DFT results

| formula | space group | theory | remark | result |
|---|---|---|---|---|
| PtAg5 | P4/mmm | PBEsol | - | cell volume V 97.73 Å³; number of atoms in the cell 6; volume per atom 16.29 Å³ |
| Ca2AlNbO6 | Fm-3m | LDA | - | unit-cell volume 435.0 Å³; number of formula units Z 4 |
| BiPoBr | P3m1 | r²SCAN+rVV10 | - | unit cell volume 107.2 Å³; number of atoms in the cell 3 |
| Mn2Fe5Pd | Imm2 | PBEsol | not the ground state | cell volume V (Z = 2) 172.0 Å³ |
| AgHgSI | P2_12_12_1 | r²SCAN+D4 | - | cell volume V 468.5 Å³; number of atoms in the cell 16; volume per atom 29.28 Å³ |
| LiScNiSn | F-43m | WC | - | unit cell volume 246.3 Å³; number of formula units Z 4; volume per atom 15.40 Å³ |
| AgGa2S3I | Cm | PBEsol | - | volume of the conventional unit cell (14 atoms) 333.7 Å³ |
| FeCoRuGe | P4/nmm | r2SCAN | - | unit-cell volume 99.68 Å³; number of atoms in the cell 8 |
| cubic trivanadium silicide | - | PBEsol | - | cell volume (8 atoms) 100.5 Å³ |
| Pb2SnTiO6 | Fm-3m | SevenNet-0+D3(BJ) (machine-learned potential) | - | unit cell volume (40 atoms) 521.2 Å³ |
| GaBNAs | P3m1 | SevenNet-l3i5 (machine-learned potential) | - | unit cell volume 52.38 Å³; number of formula units Z 1 |
| NiZnSe2 | R-3m | r2SCAN | - | unit cell volume (hexagonal axes, Z = 3) 203.2 Å³ |
| VH4O2ICl | Cm | AM05 | not the ground state | conventional cell volume (18 atoms) 268.8 Å³ |
| rock-salt zirconium monosulfide | - | PBEsol | - | unit cell volume (Z = 4) 138.0 Å³; volume per atom 17.26 Å³ |
| BaEr2ZnO5 | Pnma | PBE | - | unit cell volume (36 atoms) 497.9 Å³; volume per atom 13.83 Å³ |
| CaCu2O2 | I41/amd | r2SCAN | - | unit cell volume (Z = 4) 261.2 Å³ |